Zr3NiSi3 (space group C2/m) | r²SCAN | bare conduction-electron plasma energy E_p: 2.41 eV | unscreened plasma energy (minimum over polarisation directions): 2.21 eV | lowest plasmon energy: 18.30 eV | solar absorptance at zero transmittance: 47 % | light transmittance τ_v of a 10 nm layer: 26 % | bandwidth of hyperbolic dispersion: 0.00 eV
cubic Co8FeS8 (space group Fm-3m, #225) | r²SCAN | bare conduction-electron plasma energy E_p: 2.23 eV | lowest plasmon energy: 4.69 eV | photon-energy span of the clear window above the plasmon: 0.00 eV | solar absorptance at zero transmittance: 43 % | light transmittance τ_v of a 10 nm layer: 12 % | average interband dielectric loss factor ε″ over the 800–2500 nm band: 29